Pd3ZnIn3 (#166) | r2SCAN meta-GGA | reflection dip wavelength λ_dip: 400 nm | reflectivity at the dip: 43 %
SrI4 (#12) | r2SCAN meta-GGA | mean atomic volume: 50 Å^3/atom
4H-stannic sulfide (#186), Bi_Sn | r²SCAN+rVV10, against HSE06's band edges | donor level below the CBM: 1.40 eV | acceptor ionization energy: 1.17 eV | deepest defect level measured from the nearest band edge: 0.98 eV | defect PL peak position: 0.89 eV | classical capture barrier: 0.69 eV
V3B4 (#71) | r2SCAN meta-GGA | phonon-limited resistivity along the most conductive direction at 300 K: 8.73 μΩ-cm
LaAuPdIn (#160) | r2SCAN meta-GGA | mean atomic volume: 23 Å^3/atom
Zr3N4 (trizirconium tetranitride) (#166), temp. 300 K | r2SCAN meta-GGA | κ_L along a: 5.3 W m⁻¹ K⁻¹ | κ_ph ∥ b: 5.3 W m⁻¹ K⁻¹ | lattice thermal conductivity along [001]: 4.5 W m⁻¹ K⁻¹
Bi2Ge3O9 (P63/m), Ni substituting for Ge, 1 in 6 | GGA-PBEsol | net μ_spin per cell: 4 μB | maximum site-projected spin moment: 1.904 μB
AuAgCuZn (F-43m) | GGA-PBEsol | formation energy per atom: -0.1 eV/atom
PtThSe2 (#156) | rev-vdW-DF2 | mean atomic volume: 26 Å^3/atom
TiNbAu (#129) | r2SCAN meta-GGA | mean atomic volume: 17 Å^3/atom
CH2CoO3 (#148) | r²SCAN+U+rVV10 and HSE06 | ε_∞: 2.53 | ionic part of the relative permittivity: 1.73 | refractive index: 1.59 | birefringence: 0.037 | R (below E_g): 0.052 | electronic dipole polarizability: 5.99 Å³ per formula unit
Li2Mg2PdAuGa2 (#115) | r2SCAN meta-GGA | luminous transmittance T_lum for a 10 nm thin film: 76 % | energy width ΔE of the hyperbolic window: 0.00 eV | mean interband ε″ (800–2500 nm): 15
ZrPd3 (#221) | r2SCAN meta-GGA | Zr 4d projected DOS at the Fermi level (states/eV per Zr atom): 0.63 | Pd 4d projected DOS at the Fermi level (states/eV per Pd atom): 0.050
Mg3MoO6 (R3), neutral Mg-on-Mo antisite, 70-atom cell, from the pure elements | GGA-PBEsol | E_form: 8.3 eV
Ba2YMoO6 (Fm-3m), Sn substituting for Mo, 1 in 4 | r2SCAN meta-GGA | N(E) within ~0.4 eV of E_F: 0.293 states/eV per atom
AuCrO2 (#166) | r²SCAN+U shifted to the HSE06 gap | n_o(589 nm): 3.35 | RI at 589 nm (along c): 2.73